DFT results

LiYCr2O8 (I-4m2); r2SCAN; electron effective mass m* 1.30 m_e
Y4Bi2PTe (P2/m); r²SCAN+rVV10; N(EF) with SOC 0.28 per eV per atom
Hf2Ta5Co6 (R-3m); r2SCAN; magnitude of ms(Co) with SOC 1.04 μ_B
Y2GeNbN5 (Cmc21); HSE06 with spin–orbit coupling; a-axis Seebeck coefficient αa (undoped, T = 600 K) -605 μV K⁻¹; a-axis Seebeck coefficient αa (undoped, T = 900 K) -463 μV K⁻¹; b-axis Seebeck coefficient αb (undoped, T = 900 K) 55 μV K⁻¹